Simulation summary

Compound & Space group & System & Theory & Charge-state 0 formation energy (E$_F$ at the VB maximum) [eV] \\
\hline
ZnSr$_2$SbP & P2$_1$/m, no. 11 & strontium on the zinc site (SrZn), under the most favorable growth conditions for the defect & r²SCAN+rVV10 with HSE06 band edges & 1.60 \\